Computed values

formula  space group  theory  remark  result
Na4SeS3  P3m1  SevenNet-0 (machine-learned potential)  -  volume of the unit cell 188.3 Å³; number of formula units Z 1; volume per atom 23.54 Å³
CuAl2-type iron distannide  -  r2SCAN meta-GGA  not the ground state  cell volume V (12 atoms) 231.9 Å³